With HSE06 with spin–orbit coupling, we obtain for the Ge0.3125Si0.6875–Ge0.78125Si0.21875 heterointerface on Si0.4375Ge0.5625(001) a CBO (Ge0.78125Si0.21875 − Ge0.3125Si0.6875) of 0.383 eV, a VBO (Ge0.3125Si0.6875 − Ge0.78125Si0.21875) of -0.375 eV, a calculated band gap of Ge0.3125Si0.6875 of 0.855 eV and a calculated band gap of Ge0.78125Si0.21875 of 0.863 eV.
With HSE06 with spin–orbit coupling, we obtain for the In0.8125Al0.1875As0.625P0.375–InAs heterointerface on AlAs0.1875Sb0.8125(001) a CBO (InAs − In0.8125Al0.1875As0.625P0.375) of -0.409 eV, a VBO (In0.8125Al0.1875As0.625P0.375 − InAs) of -0.136 eV, a calculated band gap of In0.8125Al0.1875As0.625P0.375 of 0.852 eV and a calculated band gap of InAs of 0.307 eV.
With HSE06 with spin–orbit coupling, we obtain for CdTe/Hg0.4375Cd0.5625Te on Hg0.4375Cd0.5625Te(001) a CBO (Hg0.4375Cd0.5625Te − CdTe) of -0.525 eV, a VBO (CdTe − Hg0.4375Cd0.5625Te) of -0.222 eV, a calculated band gap of CdTe of 1.263 eV and a calculated band gap of Hg0.4375Cd0.5625Te of 0.516 eV.
With HSE06 with spin–orbit coupling, we obtain for the In0.6875Al0.3125As0.25P0.75–In0.5625Al0.4375P0.625Sb0.375 heterointerface on InP(001) a CBO (In0.5625Al0.4375P0.625Sb0.375 − In0.6875Al0.3125As0.25P0.75) of 0.243 eV, a VBO (In0.6875Al0.3125As0.25P0.75 − In0.5625Al0.4375P0.625Sb0.375) of -0.502 eV, a calculated band gap of In0.6875Al0.3125As0.25P0.75 of 1.644 eV and a calculated band gap of In0.5625Al0.4375P0.625Sb0.375 of 1.384 eV.
Calculations on GaP/AlAs0.125P0.875 on AlAs0.125P0.875(001) with HSE06 with spin–orbit coupling yield a CBO (AlAs0.125P0.875 − GaP) of -0.461 eV, a VBO (GaP − AlAs0.125P0.875) of 0.555 eV, a calculated band gap of GaP of 2.07 eV and a calculated band gap of AlAs0.125P0.875 of 2.17 eV.
Calculations on the Al0.75Ga0.25As0.5625Sb0.4375–In0.4375Al0.375Ga0.1875As heterointerface on InP(001) with HSE06 with spin–orbit coupling yield a CBO (In0.4375Al0.375Ga0.1875As − Al0.75Ga0.25As0.5625Sb0.4375) of -0.565 eV, a VBO (Al0.75Ga0.25As0.5625Sb0.4375 − In0.4375Al0.375Ga0.1875As) of 0.221 eV, a calculated band gap of Al0.75Ga0.25As0.5625Sb0.4375 of 1.544 eV and a calculated band gap of In0.4375Al0.375Ga0.1875As of 1.199 eV.
With HSE06 with spin–orbit coupling, we obtain for the Al0.4375In0.5625As–Al0.375Ga0.625As0.3125Sb0.6875 heterointerface on InP(001) a CBO (Al0.375Ga0.625As0.3125Sb0.6875 − Al0.4375In0.5625As) of 0.557 eV, a VBO (Al0.4375In0.5625As − Al0.375Ga0.625As0.3125Sb0.6875) of -0.686 eV, a calculated band gap of Al0.4375In0.5625As of 1.293 eV and a calculated band gap of Al0.375Ga0.625As0.3125Sb0.6875 of 1.163 eV.
With a dielectric-dependent hybrid with spin–orbit coupling, we obtain for the Ag0.5Na0.5TaO3–Ba0.5Pb0.5Hf0.25Ti0.75O3 heterointerface on Ba0.5Pb0.5Hf0.25Ti0.75O3(001) (remark: this method failed a lab check: barrier for electrons) a CBO (Ba0.5Pb0.5Hf0.25Ti0.75O3 − Ag0.5Na0.5TaO3) of -0.478 eV.